First-principles data

r2SCAN meta-GGA gives HfTi8C (P63/mmc) a crystallographic density D$_x$ of 5.71 g cm⁻³, an atomization energy per atom of 5.33 eV per atom and an electronic DOS g(E$_F$) of 0.74 per eV per atom.

r2SCAN meta-GGA predicts that orthorhombic Cs$_2$HgSn (Cmcm, orthorhombic) (spin-paired calculation) has a crystallographic density D$_x$ of 5.20 g cm⁻³ and an atomization energy per atom of 1.62 eV per atom.

r²SCAN+rVV10 gives monoclinic Co$_3$Mn$_2$O$_6$(OH)$_4$ (Cm, monoclinic) a crystallographic density D$_x$ of 5.21 g cm⁻³, an energy above the lowest-energy combination of other phases of 22 meV/atom and an atomization energy per atom of 4.63 eV per atom.

r2SCAN meta-GGA predicts that monoclinic LaCd$_2$SbO$_6$ (Pc, monoclinic) has a crystallographic density D$_x$ of 7.21 g cm⁻³, an energy above the lowest-energy combination of other phases of 33 meV/atom and an atomization energy per atom of 4.62 eV per atom.

r²SCAN+rVV10 gives orthorhombic RbMgAlF$_6$ (Imma, orthorhombic) a crystallographic density D$_x$ of 3.42 g cm⁻³, an energy above the lowest-energy combination of other phases of -13 meV/atom and an atomization energy per atom of 5.07 eV per atom.

DFT (PBEsol) predicts that tetragonal TiMo$_2$ (I4/mmm, tetragonal) has a crystallographic density D$_x$ of 8.661 g cm⁻³, a ⟨d$_{NN}$⟩ of 2.679 Å, a unit-cell parameter a of 3.112 Å, a c-axis length of 9.493 Å and a mean distance d$_{avg}$ of the 8 nearest atoms from the Mo site of 2.695 Å.

r²SCAN+rVV10 predicts that Ba2BiCuSe4 (I-42d) has a crystallographic density D$_x$ of 6.49 g cm⁻³ and an atomization energy per atom of 3.97 eV per atom.

r2SCAN meta-GGA gives tetragonal ScRu$_2$Cu$_3$Zn$_4$ (P4/mmm, tetragonal) a crystallographic density D$_x$ of 8.58 g cm⁻³, an atomization energy per atom of 3.55 eV per atom and an electronic DOS g(E$_F$) of 0.60 per eV per atom.

As measured, K3Ta3O6(BO3)2 (P-62m) has a density of 5.61 g/cm³ (single crystal, measured density). r2SCAN meta-GGA predicts that hexagonal K$_3$Ta$_3$O$_6$(BO$_3$)$_2$ (P$\bar{6}$2m, hexagonal) has a crystallographic density D$_x$ of 5.54 g cm⁻³, an energy above the lowest-energy combination of other phases of -17 meV/atom and an atomization energy per atom of 6.51 eV per atom.

r2SCAN meta-GGA predicts that Cu3VTe2S2 (Cmm2) has a crystallographic density D$_x$ of 5.18 g cm⁻³, an energy above the lowest-energy combination of other phases of 5 meV/atom and an atomization energy per atom of 3.86 eV per atom.

Experiment gives ZnAl2Se4 (I-4) a density of 4.37 g/cm³ (direct experimental density, not x-ray). r2SCAN meta-GGA gives defect chalcopyrite ZnAl$_2$Se$_4$ a crystallographic density D$_x$ of 4.27 g cm⁻³, an energy above the lowest-energy combination of other phases of -30 meV/atom and an atomization energy per atom of 3.67 eV per atom.

In the lab, unstrained Nb (bcc, Im-3m) shows a density of 8.58 g/cm³ (293 K, X-ray diffraction). r2SCAN meta-GGA predicts that bcc Nb (under uniaxial strain of -1% in the [110] direction) has a crystallographic density D$_x$ of 8.584 g cm⁻³, a ⟨d$_{NN}$⟩ of 2.842 Å, a min. Nb–1NN distance of 2.842 Å, a largest Nb–ligand distance in the first coordination shell of 2.874 Å and an average strain perpendicular to the loading direction of 0.441 %.

r2SCAN meta-GGA gives tetragonal Sr$_2$MnRuO$_6$ (P4/mcc, tetragonal) a crystallographic density D$_x$ of 6.08 g cm⁻³, an energy above the lowest-energy combination of other phases of 23 meV/atom, an atomization energy per atom of 5.33 eV per atom and an electronic DOS g(E$_F$) of 0.31 per eV per atom.

r²SCAN+U gives orthorhombic MnCrIr$_2$O$_5$F$_3$ (Pmn2$_1$, orthorhombic) a crystallographic density D$_x$ of 7.79 g cm⁻³, an energy above the lowest-energy combination of other phases of 28 meV/atom and an electronic DOS g(E$_F$) of 0.21 per eV per atom.

r²SCAN+U gives tetragonal Mg$_4$Mn$_2$TiO$_8$ (I4/mmm, tetragonal) a crystallographic density D$_x$ of 4.00 g cm⁻³.

r2SCAN meta-GGA predicts that rhombohedral ScRh$_3$Ir$_2$ (R$\bar{3}$m, rhombohedral) has a crystallographic density D$_x$ of 14.08 g cm⁻³, an atomization energy per atom of 6.23 eV per atom and an electronic DOS g(E$_F$) of 0.806 per eV per atom.

r²SCAN+rVV10 predicts that tetragonal CsBePS$_4$ (I$\bar{4}$, tetragonal) has a crystallographic density D$_x$ of 2.84 g cm⁻³, an energy above the lowest-energy combination of other phases of -8 meV/atom and an atomization energy per atom of 3.90 eV per atom.

Measurements on Ta5Si3 (P63/mcm) find a density of 13.06 g/cm³ (hexagonal, theoretical density). DFT (PBE) predicts that hexagonal Ta$_5$Si$_3$ (P6$_3$/mcm, hexagonal) has a crystallographic density D$_x$ of 12.71 g cm⁻³, an energy above the lowest-energy combination of other phases of 110 meV/atom, an atomization energy per atom of 7.30 eV per atom and an electronic DOS g(E$_F$) of 0.72 per eV per atom.

r2SCAN meta-GGA gives triclinic FeOCl·2H$_2$O (P1, triclinic) a crystallographic density D$_x$ of 2.49 g cm⁻³, an energy above the lowest-energy combination of other phases of 74 meV/atom and an atomization energy per atom of 3.75 eV per atom.

r2SCAN meta-GGA gives rhombohedral SrPtF$_6$ (R$\bar{3}$, rhombohedral) a crystallographic density D$_x$ of 6.43 g cm⁻³, an energy above the lowest-energy combination of other phases of -144 meV/atom and an atomization energy per atom of 4.23 eV per atom.

r²SCAN+rVV10 predicts that double perovskite WMnBa2O6 (Fm-3m, No. 225) has a crystallographic density D$_x$ of 7.41 g cm⁻³, an energy above the lowest-energy combination of other phases of -64 meV/atom and an atomization energy per atom of 6.20 eV per atom.

DFT (PBE) predicts that rhombohedral TlYS$_2$ (R$\bar{3}$m, rhombohedral) has a crystallographic density D$_x$ of 5.59 g cm⁻³, an energy above the lowest-energy combination of other phases of -57 meV/atom and an atomization energy per atom of 4.60 eV per atom.

r²SCAN+U gives rhombohedral NiBO$_3$ (R$\bar{3}$, rhombohedral) a crystallographic density D$_x$ of 4.67 g cm⁻³.

DFT (PBE) predicts that tetragonal BaRh$_2$Si$_2$ (I4/mmm, tetragonal) has a crystallographic density D$_x$ of 6.41 g cm⁻³, an energy above the lowest-energy combination of other phases of 19 meV/atom, an atomization energy per atom of 5.35 eV per atom and an electronic DOS g(E$_F$) of 0.26 per eV per atom.

r2SCAN meta-GGA predicts that cubic Li$_2$NdGa (Fm$\bar{3}$m, cubic) has a crystallographic density D$_x$ of 4.94 g cm⁻³ and an electronic DOS g(E$_F$) of 0.181 per eV per atom.

r²SCAN+U predicts that monoclinic MgNi$_5$O$_6$ (C2/m, monoclinic) has a crystallographic density D$_x$ of 6.25 g cm⁻³ and an energy above the lowest-energy combination of other phases of 0 meV/atom.

DFT (PBE) gives cubic Na$_2$LiNiH$_6$ (Fm$\bar{3}$m, cubic) a crystallographic density D$_x$ of 2.16 g cm⁻³, an energy above the lowest-energy combination of other phases of 39 meV/atom, an atomization energy per atom of 2.39 eV per atom and an electronic DOS g(E$_F$) of 0.27 per eV per atom.

r2SCAN meta-GGA predicts that monoclinic Mn$_2$Pt$_3$(CN)$_6$ (C2/m, monoclinic) has a crystallographic density D$_x$ of 6.50 g cm⁻³, an energy above the lowest-energy combination of other phases of 250 meV/atom, an atomization energy per atom of 5.71 eV per atom and an electronic DOS g(E$_F$) of 0.11 per eV per atom.

r2SCAN meta-GGA gives Rb2AgVS4 (Fddd) a crystallographic density D$_x$ of 3.32 g cm⁻³, an energy above the lowest-energy combination of other phases of 29 meV/atom and an atomization energy per atom of 3.71 eV per atom.

r²SCAN+rVV10 predicts that α-BiBr (C2/m, monoclinic) has a crystallographic density D$_x$ of 6.92 g cm⁻³, an energy above the lowest-energy combination of other phases of 13 meV/atom and an atomization energy per atom of 2.54 eV per atom.

r2SCAN meta-GGA predicts that hexagonal ordered Na$_{0.5}$Li$_{0.5}$S (P6$_3$/mmc, hexagonal) has a crystallographic density D$_x$ of 2.01 g cm⁻³, an energy above the lowest-energy combination of other phases of 44 meV/atom and an atomization energy per atom of 3.18 eV per atom.

r2SCAN meta-GGA predicts that monoclinic CuNi$_2$Cl$_7$ (P2/c, monoclinic) has a crystallographic density D$_x$ of 2.84 g cm⁻³, an energy above the lowest-energy combination of other phases of 49 meV/atom and an atomization energy per atom of 3.06 eV per atom.